Calculated properties

compound	symmetry	case	theory	cleavage energy Ecl [meV/Å^2]	mean of the two principal surface stresses (tension positive) [N/m]
InSe2(001)	#12	terminated by Se over In	r²SCAN+rVV10	18.3	0.2
CoFe2Se4	C2/m	(20-1) surface, ending in Se over Se and Fe	r2SCAN meta-GGA	7.2	0.2